Computed values

Formula, Symmetry, Method, Remark, Result
Ru9B7P, Pm, DFT (r2SCAN), -, conventional cell volume (17 atoms) 183.1 Å³; volume per atom 10.77 Å³
trigonal Pd3KTe3, #157, r2SCAN+rVV10, -, conventional cell volume (Z = 2) 381.2 Å³; volume per atom 27.23 Å³
cubic TaGdBa2O6, #225, DFT (r2SCAN), -, conventional cell volume (Z = 4) 618.4 Å³
monoclinic Ag2KCs3P2, #6, r2SCAN+D3(BJ)-ATM, -, conventional cell volume 262.1 Å³; number of atoms in the cell 8; volume per atom 32.76 Å³
trigonal Cr3Ta3C2N4, #156, MS-B86bl, -, conventional cell volume 119.9 Å³; number of atoms in the cell 12
tetragonal AuCu2Y4Sb8, #121, r2SCAN+rVV10, -, conventional cell volume (30 atoms) 723.9 Å³
trigonal InPd3NiSb, #156, DFT-PBEsol, -, conventional cell volume 95.21 Å³; number of formula units Z 1
Ta2VN3, P-62c, DFT-PBEsol, -, conventional cell volume (12 atoms) 126.4 Å³; volume per atom 10.53 Å³
trigonal PbSi5Ge6, #156, DFT-PBEsol, -, conventional cell volume (12 atoms) 273.9 Å³
trigonal TaBiCs4H12, #164, PET-MAD-S 1.6+D3(BJ) (machine-learned potential), -, conventional cell volume 330.9 Å³; number of atoms in the cell 18; volume per atom 18.39 Å³
hexagonal Xe, #194, HSE06+D3, doubtful: the cell may not be fully relaxed, conventional cell volume 144.0 Å³; number of atoms in the cell 2
triclinic TiAg5S4, #2, r2SCAN+rVV10, -, conventional cell volume (Z = 4) 749.6 Å³